First-principles data

formula & space group & theory & remark & result \\
\hline
Al$_2$BP$_4$Y & Imm2, No. 44 & MACE-MPA-0 (machine-learned potential) & - & cell volume V (Z = 2) 319.0 Å³ \\
As$_3$Ga$_2$In$_2$Sb & R3m, No. 160 & r²SCAN & - & cell volume V (hexagonal axes, 24 atoms) 653.1 Å³ \\
yttrium scandium nitride (YSc$_5$N$_6$) & Cmmm, No. 65 & PET-MAD-S 1.6 (machine-learned potential) & - & cell volume V 285.2 Å³; number of formula units Z 2; volume per atom 11.88 Å³ \\
MoNiCuAl intermetallic & Pmmm, No. 47 & PET-OMAD-S (machine-learned potential) & - & cell volume V 51.28 Å³; number of atoms in the cell 4; volume per atom 12.82 Å³ \\
tolovkite (IrSSb) & P2$_1$3, No. 198 & HSE & - & cell volume V 220.0 Å³; number of atoms in the cell 12; volume per atom 18.33 Å³ \\
TaNbMoC2 & R3m & GGA-PBEsol & - & cell volume V (hexagonal axes) 182.4 Å³; number of formula units Z 3; volume per atom 12.16 Å³ \\
CdGeO$_2$ & Cm, No. 8 & rev-vdW-DF2 & doubtful: it relaxed to a cell whose proportions differ from the given one's by over 8% & cell volume V 222.9 Å³; number of formula units Z 4 \\
titanium tantalum nickel silicide (TiTaNi$_2$Si$_2$) & Amm2, No. 38 & GGA-PBEsol & - & cell volume V (12 atoms) 160.4 Å³ \\
AsClFeZn & Cm, No. 8 & PBE+D3(BJ) & - & cell volume V (Z = 2) 177.8 Å³ \\
niobium indium aluminum carbide (Nb$_4$InAlC$_2$) & P$\bar{6}$m2, No. 187 & r²SCAN & - & cell volume V (8 atoms) 121.5 Å³; volume per atom 15.19 Å³ \\
CuFeMnRuTi$_2$ & P4/nmm, No. 129 & r²SCAN & - & cell volume V 165.6 Å³; number of atoms in the cell 12 \\
bismuth aluminum sulfide (BiAlS$_3$) & P3m1, No. 156 & MACE-MPA-0+D3(BJ) (machine-learned potential) & - & cell volume V (5 atoms) 117.9 Å³; volume per atom 23.59 Å³ \\